First-principles data

Formula & Space group & Functional & Result \\
\hline
Sc$_{2}$Pd$_{3}$Sn & P-3m1 & r2SCAN & energy above the convex hull 10 meV atom⁻¹; cohesive energy 4.83 eV/atom; density of states at the Fermi level 0.48 per eV per atom; Sommerfeld parameter γ from the bare DOS at E$_{F}$ 6.78 mJ/(mol K²); crystallographic density D$_{x}$ 8.29 g/cc; formation energy per atom including spin-orbit coupling -0.886 eV/atom \\
Y$_{4}$MgS$_{5}$ & I4/m & r2SCAN & energy above the convex hull 55 meV atom⁻¹; cohesive energy 5.40 eV/atom; density of states at the Fermi level 0.34 per eV per atom; Sommerfeld parameter γ from the bare DOS at E$_{F}$ 7.9 mJ/(mol K²); crystallographic density D$_{x}$ 4.37 g/cc \\
Mg$_{3}$Cu$_{2}$Zn & P4/mmm & r2SCAN & energy above the convex hull 82 meV atom⁻¹; cohesive energy 2.47 eV/atom; density of states at the Fermi level 0.28 per eV per atom; Sommerfeld parameter γ from the bare DOS at E$_{F}$ 3.90 mJ/(mol K²); crystallographic density D$_{x}$ 4.63 g/cc \\
Ba$_{2}$Pd$_{4}$Zn$_{3}$Ga & P-4m2 & r2SCAN & energy above the convex hull 49 meV atom⁻¹; cohesive energy 3.35 eV/atom; density of states at the Fermi level 0.47 per eV per atom; Sommerfeld parameter γ from the bare DOS at E$_{F}$ 11.0 mJ/(mol K²); crystallographic density D$_{x}$ 7.63 g/cc \\
ScIrGa & P-62m & r2SCAN & energy above the convex hull 29 meV atom⁻¹; cohesive energy 5.58 eV/atom; density of states at the Fermi level 0.59 per eV per atom; Sommerfeld parameter γ from the bare DOS at E$_{F}$ 4.17 mJ/(mol K²); crystallographic density D$_{x}$ 10.01 g/cc; formation energy per atom including spin-orbit coupling -0.904 eV/atom \\
Sc5MgPd4 & P4/mmm & r2SCAN & energy above the convex hull 19 meV atom⁻¹; cohesive energy 4.56 eV/atom; density of states at the Fermi level 0.69 per eV per atom; Sommerfeld parameter γ from the bare DOS at E$_{F}$ 16.2 mJ/(mol K²); crystallographic density D$_{x}$ 5.88 g/cc \\
Ca$_{2}$AgAl$_{4}$Si$_{3}$ & P-4m2 & r2SCAN & energy above the convex hull 125 meV atom⁻¹; cohesive energy 3.77 eV/atom; density of states at the Fermi level 0.42 per eV per atom; Sommerfeld parameter γ from the bare DOS at E$_{F}$ 10.0 mJ/(mol K²); crystallographic density D$_{x}$ 3.21 g/cc \\
CaIn$_{2}$Sb & I-4m2 & r2SCAN+rVV10 & energy above the convex hull 139 meV atom⁻¹; cohesive energy 3.03 eV/atom; density of states at the Fermi level 0.37 per eV per atom; Sommerfeld parameter γ from the bare DOS at E$_{F}$ 3.48 mJ/(mol K²); crystallographic density D$_{x}$ 6.17 g/cc; formation energy per atom including spin-orbit coupling -0.455 eV/atom \\